Calculated properties

HgP2 (space group Pna21); r2SCAN shifted to the HSE06 gap; computed absorption onset relative to the band gap: 0.21 eV; lowest photon energy with direct absorption coefficient α_dir ≥ 10 μm⁻¹: 2.32 eV; direct-transition absorption coefficient α(589 nm): 0.78 per μm; limiting efficiency of a 0.5-micrometre-thick solar cell based on the direct absorption spectrum: 18.3 %
nickel metavanadate (NiV2O6) (space group P21/c), (010) surface; r2SCAN+U; surface energy γ: 0.75 J m-2
lithium iron(III) oxide (LiFeO2) (space group Pnma); r2SCAN+U; maximum magnetic moment on an individual atom: 3.95 Bohr magnetons; saturation magnetic polarisation J_s: 0.00 T; energy of the lowest non-ferromagnetic order relative to the ferromagnetic state: -125 meV per magnetic atom [experimental value: LiFeO2 (tetragonal, I41/amd): ordered moment = 4.5 μB (for Fe, 77 K)]
Sc-Ni-Ga compound Sc6Ni13Ga4 (space group Im-3m); r2SCAN; principal component of the electric field gradient at the scandium site: -0.76 ×10²¹ V/m²; Sc-site field-gradient asymmetry parameter: 0.00; modulus of the scandium nuclear quadrupole coupling e²Qq/h: 4.06 MHz; highest nuclear quadrupole resonance frequency of scandium: 0.870 MHz; principal component of the electric field gradient at the gallium site: 10.3 ×10²¹ V/m²; Ga-site field-gradient asymmetry parameter: 0.00
yttrium bismuth oxide (Y3Bi5O12) (space group I-43m); HSE06; computed direct band gap: 3.89 eV; bandgap calculated with spin–orbit coupling (SOC): 3.80 eV; computed SOC-corrected minimum direct gap: 3.81 eV
Sc-Ni-Rh-Pd compound ScNiRhPd (space group Pmmm); r2SCAN; per-atom electron population of the occupied Sc(3d) states: 1.9; mean energy of the filled scandium 3d states measured from the Fermi level: -2.56 eV; per-atom electron population of the occupied Ni(3d) states: 8.8; mean energy of the filled nickel 3d states measured from the Fermi level: -1.72 eV; per-atom electron population of the occupied Rh(4d) states: 8.4; mean energy of the filled rhodium 4d states measured from the Fermi level: -2.30 eV
Sr2Rh4GeAs3 (space group P-4m2); r2SCAN; stiffness matrix element C11: 175 GPa; stiffness matrix element C12: 79.0 GPa; stiffness matrix element C13: 102 GPa; stiffness matrix element C33: 173 GPa; stiffness matrix element C44: 60.0 GPa; stiffness matrix element C66: 31.9 GPa
alpha-zinc metaphosphate (space group C2/c); r2SCAN shifted to the HSE06 gap; lowest photon energy with direct absorption coefficient α_dir ≥ 1 μm⁻¹: 7.41 eV; computed absorption onset relative to the band gap: 0.33 eV; lowest photon energy with direct absorption coefficient α_dir ≥ 10 μm⁻¹: 8.71 eV; direct-transition absorption coefficient α(589 nm): 0.00 per μm; limiting efficiency of a 0.5-micrometre-thick solar cell based on the direct absorption spectrum: 0.0 %